Calculations on half-Heusler IrTiAs (600 K) with r²SCAN yield a cubic forces at classical thermal displacements percent of harmonic of 19, a four phonon percent of heat carrying phonons scattering of 5 and a tunnelling percent of conductivity of 1.
With r²SCAN+rVV10 shifted to the HSE06 gap, we obtain for NpCs3Cl6 in C2/m an onset of direct absorption at 1 per μm of 4.83 eV, a computed onset above band gap of 1.13 eV, an onset of direct absorption at 10 per μm of 5.05 eV, a direct absorption at 589 nm of 0.00 per μm and an efficiency of an ideal solar cell 0.5 μm thick by direct absorption of 0.0 %.